K₂MoF₆ in P-3m1 by HSE06 hybrid DFT => magnitude of the largest Mo magnetic moment within atomic spheres 1.11 μB
UNb3O10 in Fddd by HSE06 hybrid DFT => magnitude of the largest U magnetic moment within atomic spheres 0.77 μB